Calculated properties

Crystal; Symmetry; Theory; Result
V3MoC4; Imma; MACE-MPA-0 (machine-learned potential); "volume of the unit cell 300.0 Å³; number of atoms in the cell 32"
BaCo2PAs; I4mm; DFT (LDA); cell volume (Z = 2) 174.1 Å³
ZrGe₅Ta₂C₂; I4/mmm; DFT (r2SCAN); "unit-cell volume 316.8 Å³; number of formula units Z 2"
KMg2Cd2P3; R-3m; r2SCAN+D4+SOC; "conventional cell volume (hexagonal axes, Z = 3) 562.8 Å³; volume per atom 23.45 Å³"
Hf₂Pt₃Al; R-3m; DFT (r2SCAN); "unit cell volume (hexagonal axes, 18 atoms) 302.5 Å³; volume per atom 16.80 Å³"
Ba₃Ni₂O₆; I4/mmm; MACE-MPA-0 (machine-learned potential); "cell volume (Z = 2) 350.6 Å³; volume per atom 15.94 Å³"
RhPtAlSi; P2₁; DFT (r2SCAN); unit cell volume (Z = 2) 109.4 Å³
CsNaMnTe₂; I-4m2; DFT-PBEsol; "conventional cell volume 338.1 Å³; number of atoms in the cell 10"
CaMgPd; P-62m; DFT-PBE; "unit cell volume 204.6 Å³; number of atoms in the cell 9"
MoO3; P-421m; r2SCAN+rVV10; "unit cell volume (16 atoms) 224.5 Å³; volume per atom 14.03 Å³"
double perovskite NaLaMgTeO₆; -; HSE06+D3; "volume of the unit cell 234.0 Å³; number of formula units Z 2"
BiSbSe₂Te; R3m; PBE+D3(BJ); unit cell volume (hexagonal axes, 15 atoms) 432.1 Å³